Sc2S3 (#15), mobile electrons | r²SCAN+SOC | largest ratio of power factor to scattering time at 300 K with a thermopower of at least 100 μV/K in magnitude: 13 ×10¹⁰ W/(m K² s)
Hf5Se9Te (P3m1), Sb substituting for Se (site 1 of 9), 1 in 27 | HSE06+D3(BJ) | DOS within ~0.4 eV of EF: 0.129 states/eV per atom
FrNbCl6 (C2/c) | r²SCAN+rVV10 | valence-band hole effective mass at an angle of 19° to the reciprocal axis c*: 5.7 m₀ | m*h,b: 12 m₀ | hole effective mass at 19° from the a axis: 13 m₀
monoclinic Ba2MgSi2O7, silicon-on-magnesium antisite (Si_Mg) | r²SCAN with HSE06 band edges (remark: further charges may be stable) | ε(2+/0) − Ev: 4.81 eV | Ec − ε(2+/0): 1.44 eV
Ni5PdCu6 (Immm) | r²SCAN | V/N: 11.3 Å3/atom
Mg5RhPd4 (#123) | r²SCAN | ΔHf: -0.69 eV atom⁻¹
Te2I2Br2 (#1) | r²SCAN+rVV10 shifted to the HSE06 gap | optical absorption edge at 10 μm⁻¹ (direct transitions only): 2.05 eV | photovoltaic efficiency limit of a 0.5 μm film from direct optical transitions: 22.6 %
AgAl5Te8 (#216) | r²SCAN+SOC | SOC-induced valence-band spin splitting: 3 meV | conduction-band spin splitting: 0.00 meV
BaPbHgO2Br2 (Cm), (010) surface, 6.2 Å film | PBEsol | CBM depth below vacuum: 2.67 eV
Ni4IrGa5 (#123) | r²SCAN | ħω_p (intraband, unscreened): 5.86 eV | minimum principal-axis bare plasma energy ħω_p,min: 5.57 eV | lowest plasmon energy: 18.88 eV | localized surface plasmon resonance quality factor −ε1/ε2 at 633 nm: 0.10 | αs (opaque sample): 41 % | light transmittance τv of a 10 nm layer: 36 %
YbAgGa2 (#62) | r²SCAN | ħω_p: 3.03 eV | r.m.s. Fermi speed: 3.29 ×10⁵ m/s | figure of merit ρ0λ: 19.0 ×10⁻¹⁶ Ω m² | minimum plasma energy ħω_p: 2.29 eV | largest intraband plasma frequency: 3.94 eV | resistivity–mean free path product along the best axis: 11.1 ×10⁻¹⁶ Ω m²
amorphous Ta2O5, phosphorus replacing tantalum (P_Ta) | HSE06 (remark: this method failed its lab check; a learned potential made the glass; the carrier often lies away from the defect) | standard deviation of the thermodynamic transition level ε(+1/0) with respect to the VBM, over sites: 0.23 eV | standard deviation of the thermodynamic transition level ε(0/-1) with respect to the VBM, over sites: 0.20 eV | standard deviation of the thermodynamic transition level ε(-1/-2) with respect to the VBM, over sites: 0.47 eV